Q: What does DD-r2SCANH with spin-orbit coupling give for rhombohedral YNaS2 [R-3m, rhombohedral]?
A: The offset of the lowest direct gap above the band gap computed with DD-r²SCANH is 0.92 eV.

Q: What does r2SCAN+rVV10 give for orthorhombic AsPS3 [Ima2, orthorhombic]?
A: The electron occupation of the 4s subshell per arsenic atom is 1.8, the occupied As 4s band center relative to the valence band maximum is -10.02 eV, the electron occupation of the 4p subshell per arsenic atom is 2.8, the electron occupation of the 3p subshell per phosphorus atom is 2.9, the electron occupation of the 3p subshell per sulfur atom is 4.4 and the occupied S 3p band center relative to the valence band maximum is -2.62 eV.

Q: What does r2SCAN meta-GGA give for monoclinic Zn4Ir2La3 [C2/m, monoclinic]?
A: The ratio of absorption cross-section to particle volume for a small sphere suspended in water at wavelengths of 400 to 700 nm is 18 μm²/μm³ and the ratio of absorption cross-section to particle volume for a small sphere suspended in water at wavelengths of 700 to 1350 nm is 5.6 μm²/μm³.

Task: estimate the r2SCAN with HSE06 band edges result for a N_{As} center in orthorhombic Mg2AsN3 [Cmc2_1, orthorhombic].
Answer: number of unpaired spins in charge state -2 0.00